Computed values

crystal, space group, functional, result
TaRhPt2, Amm2, r2SCAN meta-GGA, Ta 5d PDOS per atom integrated over occupied states 3.8; normalized first moment of the occupied Ta 5d projected density of states about EF -3.92 eV; Rh 4d PDOS per atom integrated over occupied states 8.3; normalized first moment of the occupied Rh 4d projected density of states about EF -3.06 eV; Pt 5d PDOS per atom integrated over occupied states 8.9; normalized first moment of the occupied Pt 5d projected density of states about EF -4.37 eV
C18H14Cl2PdSe2, No. 2, r2SCAN+rVV10, Pd 4d PDOS per atom integrated over occupied states 8.9; VBM-referenced center of mass of the occupied Pd 4d partial DOS -1.95 eV; C 2p PDOS per atom integrated over occupied states 3.1; H 1s PDOS per atom integrated over occupied states 0.7; VBM-referenced center of mass of the occupied H 1s partial DOS -5.86 eV; Se 4p PDOS per atom integrated over occupied states 3.7
Y2Pd2Ga, Immm, r2SCAN meta-GGA, Ga 4p PDOS per atom integrated over occupied states 2.5; normalized first moment of the occupied Ga 4p projected density of states about EF -2.39 eV
Rb2HgTeSe, No. 11, r2SCAN+rVV10, Rb 4p PDOS per atom integrated over occupied states 6.0; VBM-referenced center of mass of the occupied Rb 4p partial DOS -10.96 eV; Hg 5d PDOS per atom integrated over occupied states 9.9; VBM-referenced center of mass of the occupied Hg 5d partial DOS -6.88 eV; Te 5s PDOS per atom integrated over occupied states 1.9; VBM-referenced center of mass of the occupied Te 5s partial DOS -10.63 eV
Na2NpGeTe4, No. 10, r2SCAN+rVV10, Te 5s PDOS per atom integrated over occupied states 1.7; VBM-referenced center of mass of the occupied Te 5s partial DOS -10.52 eV; Te 5p PDOS per atom integrated over occupied states 4.5; VBM-referenced center of mass of the occupied Te 5p partial DOS -1.96 eV
MgPtIn2, No. 63, r2SCAN meta-GGA, Pt 5d PDOS per atom integrated over occupied states 9.1; normalized first moment of the occupied Pt 5d projected density of states about EF -3.60 eV; In 5s PDOS per atom integrated over occupied states 1.2; normalized first moment of the occupied In 5s projected density of states about EF -5.99 eV; In 5p PDOS per atom integrated over occupied states 2.4; normalized first moment of the occupied In 5p projected density of states about EF -3.49 eV
SrMg3Cu, No. 221, r2SCAN meta-GGA, Cu 3d PDOS per atom integrated over occupied states 9.9; normalized first moment of the occupied Cu 3d projected density of states about EF -3.39 eV
Sc3Mo2Ge4, Pnma, r2SCAN meta-GGA, Sc 3d PDOS per atom integrated over occupied states 2.0; normalized first moment of the occupied Sc 3d projected density of states about EF -1.93 eV; Mo 4d PDOS per atom integrated over occupied states 5.5; normalized first moment of the occupied Mo 4d projected density of states about EF -2.21 eV; Ge 4s PDOS per atom integrated over occupied states 1.3; normalized first moment of the occupied Ge 4s projected density of states about EF -9.22 eV
HAsTeO5, P21/c, r2SCAN+rVV10, Te 5s PDOS per atom integrated over occupied states 1.5; VBM-referenced center of mass of the occupied Te 5s partial DOS -8.14 eV; Te 5p PDOS per atom integrated over occupied states 1.8; VBM-referenced center of mass of the occupied Te 5p partial DOS -4.79 eV; O 2p PDOS per atom integrated over occupied states 5.0; VBM-referenced center of mass of the occupied O 2p partial DOS -2.99 eV
Cs2VIBr5, I4mm, r2SCAN+U+rVV10, Br 4p PDOS per atom integrated over occupied states 5.5; VBM-referenced center of mass of the occupied Br 4p partial DOS -2.01 eV
Sr4RhTi3O12, C2/m, r2SCAN meta-GGA, Rh 4d PDOS per atom integrated over occupied states 6.9; normalized first moment of the occupied Rh 4d projected density of states about EF -3.61 eV; Ti 3d PDOS per atom integrated over occupied states 2.0; normalized first moment of the occupied Ti 3d projected density of states about EF -3.96 eV; O 2p PDOS per atom integrated over occupied states 5.0; normalized first moment of the occupied O 2p projected density of states about EF -3.03 eV
Zr3TaC2N2, No. 166, r2SCAN meta-GGA, Zr 4d PDOS per atom integrated over occupied states 2.5; normalized first moment of the occupied Zr 4d projected density of states about EF -4.27 eV; Ta 5d PDOS per atom integrated over occupied states 3.5; normalized first moment of the occupied Ta 5d projected density of states about EF -4.29 eV; C 2p PDOS per atom integrated over occupied states 3.3; normalized first moment of the occupied C 2p projected density of states about EF -4.15 eV
SrAu2S2, No. 141, r2SCAN+rVV10, Au 5d PDOS per atom integrated over occupied states 9.6; VBM-referenced center of mass of the occupied Au 5d partial DOS -3.19 eV; S 3p PDOS per atom integrated over occupied states 5.0; VBM-referenced center of mass of the occupied S 3p partial DOS -3.10 eV
Ca3Ga2Si3O12, Ia-3d, r2SCAN meta-GGA, O 2p PDOS per atom integrated over occupied states 5.2; VBM-referenced center of mass of the occupied O 2p partial DOS -2.12 eV
YPS4 (yttrium thiophosphate), No. 14, r2SCAN+rVV10, Y 4d PDOS per atom integrated over occupied states 1.7; P 3p PDOS per atom integrated over occupied states 2.8; S 3p PDOS per atom integrated over occupied states 4.5; VBM-referenced center of mass of the occupied S 3p partial DOS -2.22 eV
Mg2Pd3Sb2, R3m, r2SCAN meta-GGA, Pd 4d PDOS per atom integrated over occupied states 9.5; normalized first moment of the occupied Pd 4d projected density of states about EF -3.42 eV; Sb 5s PDOS per atom integrated over occupied states 1.7; normalized first moment of the occupied Sb 5s projected density of states about EF -9.95 eV; Sb 5p PDOS per atom integrated over occupied states 3.9; normalized first moment of the occupied Sb 5p projected density of states about EF -3.71 eV
Pd3InSb2, No. 63, r2SCAN meta-GGA, Pd 4d PDOS per atom integrated over occupied states 9.3; normalized first moment of the occupied Pd 4d projected density of states about EF -3.46 eV; In 5s PDOS per atom integrated over occupied states 1.3; normalized first moment of the occupied In 5s projected density of states about EF -5.62 eV; In 5p PDOS per atom integrated over occupied states 1.8; normalized first moment of the occupied In 5p projected density of states about EF -3.24 eV
Cs4V2O3S4, No. 62, r2SCAN+rVV10, S 3p PDOS per atom integrated over occupied states 4.9; VBM-referenced center of mass of the occupied S 3p partial DOS -1.22 eV
Zr6CoSb2, No. 189, r2SCAN meta-GGA, Sb 5p PDOS per atom integrated over occupied states 3.6; normalized first moment of the occupied Sb 5p projected density of states about EF -3.58 eV
SrLaY2Fe, P4/mmm, r2SCAN meta-GGA, Fe 3d PDOS per atom integrated over occupied states 6.9; normalized first moment of the occupied Fe 3d projected density of states about EF -1.60 eV
La8Ir3PdAu4, No. 166, r2SCAN meta-GGA, La 5d PDOS per atom integrated over occupied states 2.1; normalized first moment of the occupied La 5d projected density of states about EF -2.54 eV; La 4f PDOS per atom integrated over occupied states 0.2; normalized first moment of the occupied La 4f projected density of states about EF -2.28 eV; Ir 5d PDOS per atom integrated over occupied states 8.1; normalized first moment of the occupied Ir 5d projected density of states about EF -2.56 eV
Hf2FeCo2, No. 71, r2SCAN meta-GGA, Hf 5d PDOS per atom integrated over occupied states 3.1; normalized first moment of the occupied Hf 5d projected density of states about EF -2.47 eV; Fe 3d PDOS per atom integrated over occupied states 6.7; normalized first moment of the occupied Fe 3d projected density of states about EF -2.95 eV; Co 3d PDOS per atom integrated over occupied states 7.9; normalized first moment of the occupied Co 3d projected density of states about EF -2.28 eV
Ti6Sn2P, No. 189, r2SCAN meta-GGA, P 3p PDOS per atom integrated over occupied states 3.8; normalized first moment of the occupied P 3p projected density of states about EF -4.62 eV
C13H10F3N3O2, No. 2, r2SCAN+rVV10, C 2p PDOS per atom integrated over occupied states 2.6; VBM-referenced center of mass of the occupied C 2p partial DOS -5.25 eV; H 1s PDOS per atom integrated over occupied states 0.6; VBM-referenced center of mass of the occupied H 1s partial DOS -6.40 eV; O 2p PDOS per atom integrated over occupied states 4.8; VBM-referenced center of mass of the occupied O 2p partial DOS -3.71 eV